Computed values

We ran r2SCAN+rVV10 on Rb₂AgInCl₆ double perovskite (space group Fm3̄m) and found that its energy above hull (E_hull) is 1 meV/atom, its atomization energy per atom is 3.23 eV/atom and its ρ is 3.65 g/cm³.
When Cs3UF8 (space group P63mc) is calculated with r2SCAN+U, the energy above hull (E_hull) is 0.0 meV/atom and the ρ is 5.12 g/cm³.